DFT results

crystal & symmetry & theory & hole-band spin splitting [meV] & VB spin-splitting coefficient α [eV Å] & spin splitting of the conduction band [meV] & conduction-band spin-splitting constant α [eV Å] \\
\hline
monoclinic Ba2SrWO6 & P21/c, #14 & r2SCAN + spin-orbit coupling & 0.00 & 0.00 & 0.00 & 0.00 \\